Calculated properties

We ran r2SCAN+rVV10 on TbAgTe2 in P-42_1m, No. 113 and found that its electron effective mass is 0.49 mₑ.

When NaLi2AcP2 in P-3m1, No. 164 is calculated with r2SCAN, the E_onset (α = 10 μm⁻¹) is 1.823 eV, the reflectance at 589 nm is 31.95 %, the index of refraction n for 589 nm light is 3.435, the imaginary part of the refractive index at 589 nm is 0.722, the index of refraction n for 193 nm light is 1.387 and the imaginary part of the refractive index at 193 nm is 2.451.

We ran r2SCAN+rVV10 and r2SCAN on AlGeTe in R-3m, No. 166 and found that its conduction-band Fröhlich electron–phonon coupling constant is 0.076, its electron polaron stabilization energy is 2.7 meV, its electron polaron effective mass is 0.090 mₑ, its Fröhlich polaron coupling constant for holes is 0.169, its polaronic binding energy of a hole is 6.0 meV and its polaron-renormalised hole mass is 0.32 mₑ.

We ran r2SCAN on Ba3Pt4Al4 in Cmcm, No. 63 and found that its average vibrational frequency of the barium atoms is 73 cm⁻¹, its average vibrational frequency of the platinum atoms is 81 cm⁻¹ and its average vibrational frequency of the aluminum atoms is 264 cm⁻¹.